First-principles data

In₄Se₄Sn in Pa3̄ was studied in r2SCAN, where its total magnetic moment equals 0.00 μB per formula unit.
Within r2SCAN, CsTi2W8Si20N40 in Pm (remark: the magnetic order is undecided) is found to have a total spin moment per formula unit of 0.83 μB.
Within PBEsol, Co3AuSn2 in P-3m1 (remark: another spin order may be lower) is found to have a net magnetisation per formula unit of 1.85 Bohr magnetons.
BSiZr in Cmcm was studied in r2SCAN, where its total spin moment per formula unit equals 0.00 μB.
Within PBE, La₄O₅Se in C2/m is found to have a net magnetic moment of 0.00 μB/formula unit.
Within PBEsol, cubic CaRuO3 in Pm-3m (remark: another spin order may be lower) is found to have a total magnetic moment of 1.70 μB per formula unit.
Within r2SCAN, Al₃CLiO₃ in Cmc2₁ is found to have a total spin moment per formula unit of 0.00 μB.
RuCoAl in I4mm was studied in LDA (remark: another spin order may be lower), where its magnetic moment per formula unit equals 1.80 μB.
Within PBE, AlN in Fm-3m is found to have a total magnetization of 0.00 μB per formula unit.
Within HSE06, L21 Ag₂DyIn (remark: other calculations of this phase find no net moment) is found to have a total magnetization of 5.00 μB per formula unit.
Within HSEsol, Ru2VGe in Fm-3m (remark: in its own antiferromagnetic order) is found to have a net magnetic moment of 0.00 μB/formula unit.
Within r2SCAN, C₄TaZr₃ in Cmmm is found to have a net moment per formula unit of 0.00 μB.